Crystal	Symmetry	Theory	Result
K<sub>3</sub>CaNi<sub>2</sub>F<sub>9</sub>	P-3m1, trigonal	r2SCAN+U	magnitude of e²qQ/h at the Ni site 0.177 MHz; Ni NQR frequency ν<sub>NQR</sub> (highest line) 0.089 MHz
CsRb2ThI8	P2/m, no. 10	r2SCAN+rVV10	magnitude of e²qQ/h at the Rb site 8.35 MHz; Rb NQR frequency ν<sub>NQR</sub> (highest line) 4.37 MHz; thorium electric field gradient (V<sub>zz</sub>) -8.91 ×10²¹ V/m²; asymmetry parameter of the electric field gradient at Th 0.69; magnitude of e²qQ/h at the Th site 670 MHz; Th NQR frequency ν<sub>NQR</sub> (highest line) 186 MHz
BiMgVO<sub>5</sub>	P2<sub>1</sub>/c, monoclinic	DFT (r2SCAN)	magnitude of e²qQ/h at the Mg site 3.54 MHz; Mg NQR frequency ν<sub>NQR</sub> (highest line) 0.991 MHz; vanadium electric field gradient (V<sub>zz</sub>) 2.37 ×10²¹ V/m²; asymmetry parameter of the electric field gradient at V 0.49; magnitude of e²qQ/h at the V site 2.97 MHz; V NQR frequency ν<sub>NQR</sub> (highest line) 0.621 MHz
Ba<sub>2</sub>OBrF	P3m1, trigonal	r2SCAN+rVV10	magnitude of e²qQ/h at the Br site 24.5 MHz; Br NQR frequency ν<sub>NQR</sub> (highest line) 12.3 MHz; fluorine electric field gradient (V<sub>zz</sub>) -0.65 ×10²¹ V/m²; asymmetry parameter of the electric field gradient at F 0.00
Na3Ti2VTe6	C2/m	r2SCAN+rVV10	magnitude of e²qQ/h at the V site 3.81 MHz; V NQR frequency ν<sub>NQR</sub> (highest line) 0.814 MHz
RbKSi<sub>2</sub>O<sub>5</sub>	P2<sub>1</sub>/c, monoclinic	DFT (r2SCAN)	magnitude of e²qQ/h at the K site 3.75 MHz; K NQR frequency ν<sub>NQR</sub> (highest line) 1.88 MHz
Ti<sub>2</sub>NiIr<sub>2</sub>AgAl<sub>2</sub>	P-4m2, tetragonal	DFT (r2SCAN)	magnitude of e²qQ/h at the Ni site 1.56 MHz; Ni NQR frequency ν<sub>NQR</sub> (highest line) 0.783 MHz; silver electric field gradient (V<sub>zz</sub>) 1.29 ×10²¹ V/m²; asymmetry parameter of the electric field gradient at Ag 0.04; aluminum electric field gradient (V<sub>zz</sub>) -0.09 ×10²¹ V/m²; asymmetry parameter of the electric field gradient at Al 0.84
BaPdZnSb<sub>2</sub>	P4/nmm, tetragonal	r2SCAN+rVV10	magnitude of e²qQ/h at the Pd site 47.7 MHz; Pd NQR frequency ν<sub>NQR</sub> (highest line) 14.3 MHz; zinc electric field gradient (V<sub>zz</sub>) -0.51 ×10²¹ V/m²; asymmetry parameter of the electric field gradient at Zn 0.00; magnitude of e²qQ/h at the Zn site 1.49 MHz; Zn NQR frequency ν<sub>NQR</sub> (highest line) 0.447 MHz
Rb2RuBr4F2	C2/m	r2SCAN+rVV10	magnitude of e²qQ/h at the Ru site 155 MHz; Ru NQR frequency ν<sub>NQR</sub> (highest line) 46.5 MHz; bromine electric field gradient (V<sub>zz</sub>) 37.3 ×10²¹ V/m²; asymmetry parameter of the electric field gradient at Br 0.24; magnitude of e²qQ/h at the Br site 278 MHz; Br NQR frequency ν<sub>NQR</sub> (highest line) 140 MHz
Na<sub>2</sub>BiInS<sub>4</sub>	P2/m, monoclinic	DFT (r2SCAN)	magnitude of e²qQ/h at the In site 26.6 MHz; In NQR frequency ν<sub>NQR</sub> (highest line) 4.42 MHz
Ta2ZnC	P63/mmc	DFT (r2SCAN)	magnitude of e²qQ/h at the Zn site 24.3 MHz; Zn NQR frequency ν<sub>NQR</sub> (highest line) 7.29 MHz; carbon electric field gradient (V<sub>zz</sub>) 0.24 ×10²¹ V/m²; asymmetry parameter of the electric field gradient at C 0.00
Cs<sub>5</sub>S<sub>2</sub>I	I4/mcm, tetragonal	r2SCAN+rVV10	magnitude of e²qQ/h at the I site 75.7 MHz; I NQR frequency ν<sub>NQR</sub> (highest line) 22.7 MHz
LaAc2CuS5	Cmc21	DFT (r2SCAN)	magnitude of e²qQ/h at the Cu site 17.5 MHz; Cu NQR frequency ν<sub>NQR</sub> (highest line) 8.76 MHz
RaNi<sub>3</sub>V<sub>2</sub>O<sub>8</sub>(OH)<sub>2</sub>	R-3m, rhombohedral	r2SCAN+U	magnitude of e²qQ/h at the H site 0.231 MHz; H NQR frequency ν<sub>NQR</sub> (highest line) 0.173 MHz
CaPd<sub>8</sub>Al<sub>4</sub>	I4/mmm, tetragonal	DFT (r2SCAN)	magnitude of e²qQ/h at the Al site 6.73 MHz; Al NQR frequency ν<sub>NQR</sub> (highest line) 2.01 MHz
CaMgAu<sub>2</sub>Ga<sub>2</sub>	P-3m1, trigonal	DFT (r2SCAN)	magnitude of e²qQ/h at the Mg site 2.63 MHz; Mg NQR frequency ν<sub>NQR</sub> (highest line) 0.788 MHz; gallium electric field gradient (V<sub>zz</sub>) 10.1 ×10²¹ V/m²; asymmetry parameter of the electric field gradient at Ga 0.00; magnitude of e²qQ/h at the Ga site 41.7 MHz; Ga NQR frequency ν<sub>NQR</sub> (highest line) 20.8 MHz
NaSr<sub>2</sub>IrO<sub>6</sub>	P2<sub>1</sub>/c, monoclinic	DFT (r2SCAN)	magnitude of e²qQ/h at the Sr site 25.2 MHz; Sr NQR frequency ν<sub>NQR</sub> (highest line) 4.13 MHz
LaCu<sub>2</sub>GaSi	I4mm, tetragonal	DFT (r2SCAN)	magnitude of e²qQ/h at the Cu site 7.03 MHz; Cu NQR frequency ν<sub>NQR</sub> (highest line) 3.77 MHz; gallium electric field gradient (V<sub>zz</sub>) 1.79 ×10²¹ V/m²; asymmetry parameter of the electric field gradient at Ga 0.00; magnitude of e²qQ/h at the Ga site 7.38 MHz; Ga NQR frequency ν<sub>NQR</sub> (highest line) 3.69 MHz
stannite Cu<sub>2</sub>BeSnS<sub>4</sub>	-	DFT (r2SCAN)	magnitude of e²qQ/h at the Be site 0.014 MHz; Be NQR frequency ν<sub>NQR</sub> (highest line) 0.007 MHz; tin electric field gradient (V<sub>zz</sub>) 5.89 ×10²¹ V/m²; asymmetry parameter of the electric field gradient at Sn 0.00; sulfur electric field gradient (V<sub>zz</sub>) 11.8 ×10²¹ V/m²; asymmetry parameter of the electric field gradient at S 0.34
K<sub>2</sub>Li<sub>2</sub>PuO<sub>4</sub>	C2/m, monoclinic	r2SCAN+U	magnitude of e²qQ/h at the Li site 0.090 MHz; Li NQR frequency ν<sub>NQR</sub> (highest line) 0.045 MHz
KMnSbSe3	P21/m	r2SCAN+rVV10	magnitude of e²qQ/h at the Mn site 5.78 MHz; Mn NQR frequency ν<sub>NQR</sub> (highest line) 1.62 MHz; antimony electric field gradient (V<sub>zz</sub>) -13.7 ×10²¹ V/m²; asymmetry parameter of the electric field gradient at Sb 0.08; magnitude of e²qQ/h at the Sb site 180 MHz; Sb NQR frequency ν<sub>NQR</sub> (highest line) 54.0 MHz
Ba<sub>2</sub>Cu<sub>3</sub>GaSn<sub>4</sub>	P-4m2, tetragonal	DFT (r2SCAN)	magnitude of e²qQ/h at the Ga site 17.4 MHz; Ga NQR frequency ν<sub>NQR</sub> (highest line) 8.71 MHz
CuAg<sub>2</sub>Zn	P4mm, tetragonal	DFT (r2SCAN)	magnitude of e²qQ/h at the Zn site 0.728 MHz; Zn NQR frequency ν<sub>NQR</sub> (highest line) 0.218 MHz
RuPdIn2	P4/mmm, no. 123	DFT (r2SCAN)	magnitude of e²qQ/h at the Pd site 67.0 MHz; Pd NQR frequency ν<sub>NQR</sub> (highest line) 20.1 MHz; indium electric field gradient (V<sub>zz</sub>) 2.54 ×10²¹ V/m²; asymmetry parameter of the electric field gradient at In 0.00; magnitude of e²qQ/h at the In site 47.3 MHz; In NQR frequency ν<sub>NQR</sub> (highest line) 7.89 MHz